Computed values

At the r2SCAN level, tetragonal Sc2AgAl2 [P4/mbm, tetragonal] shows a smallest aluminum–aluminum separation d_min of 2.60 angstrom, a shortest Ag–Al distance of 2.61 angstrom and a shortest Sc–Al distance of 2.87 angstrom.
At the r2SCAN+U level, tetragonal SrMg30TiO32 [P4/mmm, tetragonal] shows a shortest Mg–O distance of 1.96 angstrom, a shortest Ti–O distance of 2.14 angstrom and a shortest Sr–O distance of 2.30 angstrom.
At the r2SCAN level, orthorhombic Ti2Cu2Zn [Cmmm, orthorhombic] shows a smallest copper–copper separation d_min of 2.47 angstrom, a shortest Cu–Zn distance of 2.54 angstrom and a smallest titanium–titanium separation d_min of 2.59 angstrom.
At the r2SCAN+rVV10 level, triclinic Fr3BiO4 [P-1, triclinic] shows a shortest Bi–O distance of 2.02 angstrom and a shortest Fr–O distance of 2.88 angstrom.
According to r2SCAN+rVV10, tetragonal Cs2SbBr5Cl [I4mm, tetragonal] has a shortest Sb–Cl distance of 2.53 angstrom, a shortest Sb–Br distance of 2.69 angstrom and a shortest Cs–Br distance of 3.78 angstrom.
At the r2SCAN level, rhombohedral MnFe3Si4 [R3, rhombohedral] shows a shortest Fe–Si distance of 2.25 angstrom and a shortest Mn–Si distance of 2.35 angstrom.
At the r2SCAN level, monoclinic Sc6Se5 [C2/m, monoclinic] shows a shortest Sc–Se distance of 2.68 angstrom.
According to r2SCAN+rVV10, monoclinic K3Ca2US6 [C2/m, monoclinic] has a shortest U–S distance of 2.64 angstrom, a shortest Ca–S distance of 2.84 angstrom and a shortest K–S distance of 3.13 angstrom.